DFT results

Q: What does DFT-r2SCAN give for La5Au2Sn (I4/mcm)?
A: The states at the Fermi level is 0.85 per eV per atom.

Task: estimate the DFT-r2SCAN result for Ca6Pt5 (Immm).
Answer: states at the Fermi level 0.28 per eV per atom

Q: What does DFT-r2SCAN give for Hf2Rh3Al (P-3m1)?
A: The states at the Fermi level is 0.53 per eV per atom.

Q: What does DFT-r2SCAN give for ScZr2As2 (P4/mbm)?
A: The states at the Fermi level is 0.42 per eV per atom.

Task: estimate the DFT-r2SCAN result for YRuIrSi2 (I-4m2).
Answer: states at the Fermi level 0.30 per eV per atom

Q: What does DFT-r2SCAN give for CrMnRuSb (F-43m)?
A: The states at the Fermi level is 0.68 per eV per atom.

Q: What does DFT-r2SCAN give for YAl2Ge2 (P-3m1)?
A: The states at the Fermi level is 0.29 per eV per atom.

Task: estimate the DFT-r2SCAN result for Ho2Au (Pnma).
Answer: states at the Fermi level 0.83 per eV per atom